Calculated properties

layered perovskite F4K2Ni by GGA-PBEsol -> magnetic moment 0.00 μB per formula unit
F4LiNi in Cmm2, #35 by r²SCAN+U -> magnetic moment 0.00 μB per formula unit
Co2Ta in Fd-3m, #227 by AM05 -> magnetic moment 0.57 μB per formula unit
As4Ba2O2TaTi3 in Pmmm, #47 by r²SCAN (remark: the magnetic order is undecided) -> magnetic moment 0.00 μB per formula unit
Nb2TcTi2 in C2/m, #12 by GGA-PBEsol -> magnetic moment 0.00 μB per formula unit
Br3K in R-3m, #166 by r²SCAN+rVV10 -> magnetic moment 0.00 μB per formula unit
CrHoO4 in I4_1/a, #88 by r²SCAN+U (remark: 4f moments left out; the magnetic order is undecided) -> magnetic moment 0.00 μB per formula unit
As4Co3La2Ni in P-4m2, #115 by r²SCAN -> magnetic moment 0.00 μB per formula unit
Ge5Pd6Sb in P2_1/m, #11 by r²SCAN -> magnetic moment 0.00 μB per formula unit
Ag2O7Ra4 in P2_1/c, #14 by r²SCAN+U -> magnetic moment 0.00 μB per formula unit
F2NiPd in R-3m, #166 by r²SCAN-L (remark: other calculations of this phase find no net moment) -> magnetic moment 1.91 μB per formula unit
Tl2Pb2O3 in I213 by r²SCAN -> magnetic moment 0.00 μB per formula unit
S4Sn2Th in P2/c, #13 by HSE06+D3 -> magnetic moment 0.00 μB per formula unit
SrCrF6 in Fm-3m by HSE12s -> magnetic moment 2.0 μB per formula unit
I2ORb4 in I4/mmm, #139 by r²SCAN+rVV10 -> magnetic moment 0.00 μB per formula unit
rock salt ORa by r²SCAN -> magnetic moment 0.00 μB per formula unit
NaCaBO3 in P213 by r²SCAN -> magnetic moment 0.00 μB per formula unit
Fe5O8Zn in Cm, #8 by r²SCAN (remark: another spin order may be lower) -> magnetic moment 14.0 μB per formula unit
MgRu2P2 in I4/mmm by r²SCAN -> magnetic moment 0.00 μB per formula unit
InNi4Sc in F-43m, #216 by r²SCAN -> magnetic moment 0.00 μB per formula unit
I2PaTe2 in C2/m, #12 by r²SCAN+rVV10 -> magnetic moment 0.00 μB per formula unit
IrMgRh2YZn in P3m1, #156 by r²SCAN -> magnetic moment 0.00 μB per formula unit
BaS2Sn2 in P-3m1, #164 by r²SCAN+rVV10 -> magnetic moment 0.00 μB per formula unit
Mn2Pd in Immm, #71 by r²SCAN -> magnetic moment 0.00 μB per formula unit
CoCu in P-6m2, #187 by LDA -> magnetic moment 1.43 μB per formula unit
B16OsPt15 in Cm, #8 by r²SCAN -> magnetic moment 0.00 μB per formula unit
Ge3Sb4 in P-3m1, #164 by r²SCAN+rVV10 -> magnetic moment 0.00 μB per formula unit
Ag2La5Sn in I4/mcm, #140 by r²SCAN -> magnetic moment 1.13 μB per formula unit
Ga2MoTi5 in P-4m2, #115 by r²SCAN -> magnetic moment 2.2 μB per formula unit
C2MoTi in P6_3/mmc, #194 by r²SCAN -> magnetic moment 0.00 μB per formula unit
GeNiP in P2_1/c, #14 by r²SCAN -> magnetic moment 0.00 μB per formula unit
Cl12ReTe2 in P-1, #2 by r²SCAN+rVV10 -> magnetic moment 0.00 μB per formula unit